DFT results

Crystal, Symmetry, Method, Result
tetragonal TaW₅Ti₂, I4/mmm, SCAN+rVV10, conventional cell volume 251.5 Å³; number of atoms in the cell 16
orthorhombic Ni₅ZnAl₂, Cmmm, r2SCAN meta-GGA, conventional cell volume (Z = 2) 180.2 Å³
Sc4Tc2AlSi, P4/mmm, r2SCAN meta-GGA, conventional cell volume (8 atoms) 139.5 Å³
layered perovskite BaLa₄Ti₄O₁₅, -, r2SCAN meta-GGA, conventional cell volume 595.7 Å³; number of formula units Z 2
monoclinic C₅H₁₃N₃O₅, P2₁, r2SCAN+rVV10, conventional cell volume (Z = 2) 423.8 Å³; volume per atom 8.150 Å³
cubic cobalt, Pm-3n, DFT (PBEsol), conventional cell volume (8 atoms) 85.02 Å³
monoclinic Sr₂MgAl₃, Cm, r2SCAN meta-GGA, conventional cell volume 322.5 Å³; number of formula units Z 2
trigonal cuprous ferrite, P3m1, r2SCAN+U, conventional cell volume (4 atoms) 47.84 Å³
orthorhombic ordered Zn₀.₄Cd₀.₆S₀.₂Se₀.₈, Imm2, vdW-DF2, conventional cell volume (20 atoms) 578.0 Å³
NaTi5O4, P63mc, r2SCAN+rVV10, conventional cell volume 226.6 Å³; number of atoms in the cell 20
BeCdHgS3, Cm, r2SCAN meta-GGA, conventional cell volume 260.4 Å³; number of atoms in the cell 12; volume per atom 21.70 Å³
orthorhombic Cu₂AuSn, Ama2, r2SCAN meta-GGA, conventional cell volume 256.3 Å³; number of atoms in the cell 16
cubic OsPdBi, F-43m, PET-OMat-S (machine-learned potential), conventional cell volume 248.7 Å³; number of formula units Z 4; volume per atom 20.73 Å³
orthorhombic barium magnesium fluoride, Cmc2₁, r2SCAN meta-GGA, conventional cell volume 347.5 Å³; number of atoms in the cell 24
hexagonal TiRu₆Ge₆, P6/mmm, DFT (PBEsol), conventional cell volume 194.8 Å³; number of formula units Z 1
orthorhombic Zr₂Ru₃CoSi₂Ge, Amm2, r2SCAN meta-GGA, conventional cell volume 269.6 Å³; number of atoms in the cell 18
orthorhombic Li₂TiTeO₆, Pmm2, DFT (PBE), conventional cell volume (Z = 1) 118.3 Å³; volume per atom 11.83 Å³
rhombohedral In₆GaPAs₆, R3m, GFN1-xTB (tight binding), "conventional cell volume (hexagonal axes, 42 atoms) 1136 Å³"
MnIrO4, Cmmm, r2SCAN meta-GGA, conventional cell volume 120.6 Å³; number of atoms in the cell 12; volume per atom 10.05 Å³
CuAu-ordered InGaSb₂, P-4m2, DFT-LDA, conventional cell volume 122.9 Å³; number of formula units Z 1
tetragonal SrHgF₄, P4/mmm, HSE06 hybrid DFT, conventional cell volume (Z = 1) 92.47 Å³; volume per atom 15.41 Å³
triclinic magnesium pyroborate, P-1, PBE0, conventional cell volume 171.4 Å³; number of atoms in the cell 18; volume per atom 9.520 Å³
copper, -, r2SCAN meta-GGA, conventional cell volume 45.79 Å³; number of atoms in the cell 4
orthorhombic V₃GaN, Cmcm, r2SCAN+D3(BJ)-ATM, conventional cell volume (Z = 4) 232.7 Å³